Calculated properties

compound, symmetry, method, result
PtPd₄Zr, Cmmm, DFT (r2SCAN), imaginary part of the interband dielectric function at 3 eV 18; imaginary part of the interband dielectric function at 5 eV 7.9
C₁₆H₁₂N₂S, P1̄, r²SCAN+rVV10, hole effective mass along the c axis 3.7 m₀